With r2SCAN, we obtain for monoclinic Sc4YN5 (space group C2/m) a calculated Eg (direct) of 1.19 eV. With r2SCAN+rVV10, we obtain for Fm-3m Na2S(110) on Pn-3m SiC2N4(110), fit 2 a W_sep of 0.819 J/m², a minimum distance across the interface d_min of 2.11 Å and a dipole potential step across the interface of -0.857 eV. With HSE06 + spin-orbit coupling, we obtain for free holes in matlockite-type LaOCl a thermoelectric power (TEP) at 600 K with doping of 1e+18 per cubic centimetre of 800 μV/K, a thermoelectric power (TEP) at 600 K with doping of 1e+19 per cubic centimetre of 601 μV/K, a thermoelectric power (TEP) at 600 K with doping of 1e+20 per cubic centimetre of 405 μV/K and a thermoelectric power (TEP) at 600 K with doping of 1e+21 per cubic centimetre of 218 μV/K. Calculations on tetragonal AuRhHf2 (space group P4/mmm) with r2SCAN yield an imaginary part of the interband dielectric function at 0.5 eV of 66, an imaginary part of the interband dielectric function at 0.75 eV of 59, an imaginary part of the interband dielectric function at 1 eV of 40, an imaginary part of the interband dielectric function at 1.25 eV of 25, an imaginary part of the interband dielectric function at 1.5 eV of 16 and an imaginary part of the interband dielectric function at 2 eV of 7.5. With r2SCAN+rVV10 with HSE06 band edges, we obtain for a Hg vacancy in monoclinic HgMg2Se3 (space group Cc) a zero-phonon line (ZPL) for electron capture at q = -1 of 0.84 eV, a Franck–Condon relaxation energy on electron trapping by the -1 charge state of 0.54 eV, a mean phonon energy Eph for capture of an electron by the -1 charge state of 27 meV, a S (Huang–Rhys, lower bound) for e⁻ capture at q = -1 of 19.9 and a classical energy barrier to non-radiative electron capture by the defect in charge state -1 of 0.04 eV. Calculations on Hf2ZrAg (space group P4/mmm) with LDA yield a density of states within about 0.2 eV of the Fermi energy of 0.675 states/eV per atom and an average electron speed at the Fermi level of 3.450 10⁵ m/s. Calculations on triclinic C18H24O2 (space group P-1) with r2SCAN+rVV10 yield an energy above the hull (EAH) of 119 meV/atom, a cohesive energy of 4.73 eV per atom and a crystal density of 1.28 g/cc. With r2SCAN, we obtain for Sr2Bi2O7 (space group Imma) a Bi–O nearest-neighbor distance of 2.05 Å and a Sr–O nearest-neighbor distance of 2.40 Å. Calculations on free holes in CrB-type NbB with HSE06 + spin-orbit coupling yield a thermoelectric power (TEP) at room temperature with doping of 1e+18 per cubic centimetre of -11 μV/K, a thermoelectric power (TEP) at room temperature with doping of 1e+19 per cubic centimetre of -11 μV/K, a thermoelectric power (TEP) at room temperature with doping of 1e+20 per cubic centimetre of -11 μV/K and a thermoelectric power (TEP) at room temperature with doping of 1e+21 per cubic centimetre of -12 μV/K. Calculations on trigonal Sn2Sc4CN (space group P-3m1) with r2SCAN yield an ωp (E ∥ a) of 5.2 eV and a ħω_p,c of 1.3 eV. Calculations on the (001) facet of tetragonal Ni2BaP2 (space group I4/mmm) (outermost layer a half-occupied layer of Ba, subsurface P) with r2SCAN yield a mean in-plane tensile surface stress of 1.0 N/m. With HSE06, we obtain for hexagonal CrGeN2 (space group P63/mmc) an average volume per atom of 9.8 A^3/atom. With r2SCAN, we obtain for Bi2ZnRhO6 (space group R3) a net magnetization of 0.092 T and an electron spin polarisation at εF of -67 %. Calculations on Nb5W4 (space group I4/mmm) with r2SCAN yield a CIELAB lightness of 80, a CIELAB a* of 1, a yellowness (b*) of 2 and a C* of 2. With G0W0 from r2SCAN (with r2SCAN's spin-orbit coupling added), we obtain for tetragonal SnBe2Ge2As2Te (space group P-4m2) a smallest direct bandgap in single-shot GW (G₀W₀) with spin–orbit effects of 0.53 eV and a calculated Eg,dir − Eg (G0W0+SOC) of 0.00 eV. Calculations on monoclinic FeGeTe (space group C2/m) with r2SCAN yield a site magnetic moment (max.) of 3.26 μB, a net magnetization of 0.00 T, an absolute value of the spin polarization at EF of 0.00 % and a magnetic energy difference ΔE = E_other − EFM (lowest-energy other order) of -213 meV per magnetic atom. Calculations on rhombohedral NiTi3V2P6O24 (space group R3) with r2SCAN+U yield a density of states effective mass for electrons of 5.0 m0, a NC (300 K) of 2.8e+20 cm⁻³, an energy difference from the first conduction band to the next with the same spin of 0.11 eV, a separation between Ec↑ and Ec↓ of 0.13 eV, a mdh* of 22 m0 and a 300 K effective density of valence-band states NV of 2.6e+21 cm⁻³. With r2SCAN, we obtain for monoclinic ZnNa2AsH (space group P21/m) an electron mass parallel to the b-axis of 0.14 m0, a me* at 9° from the (100) plane normal of 0.39 m0 and an effective electron mass at 9° to the c direction of 2.0 m0. Calculations on monoclinic TaZn2Y2N5 (space group Pm) with r2SCAN yield a crystal density of 6.94 g/cc, an E_compound − E_competing phases of 50 meV/atom and a cohesive energy of 5.46 eV per atom. With the study of doping limits (r2SCAN+rVV10, against HSE06's band edges), we obtain for orthorhombic In2CdGeN4 (space group Pmn21) a p-type doping limit above the VBM of 2.25 eV and an n-type doping limit below the conduction band minimum of -1.70 eV. Calculations on LaAs (space group Pm-3m) with r2SCAN+rVV10 yield a La–As nearest-neighbor distance of 3.23 Å. With r2SCAN, we obtain for Si replacing In in tetragonal InKRb2F6 (1 in 4) a lattice parameter a of 6.349 Å, a length of lattice vector c of 9.210 Å, a mean distance between the dopant and its 6 nearest neighbours of 1.706 Å and a relative change in mean atomic volume of -0.580 %. With r2SCAN, we obtain for tetragonal Ni2LuSi2 (space group I4/mmm) (-2% uniaxial strain along [100]) (remark: without LO-TO splitting) an ω_max(Γ) of 428 cm⁻¹. Calculations on Pd5B (space group P21/c) with RPBE yield a ΔE_H (RPBE) of -0.27 eV.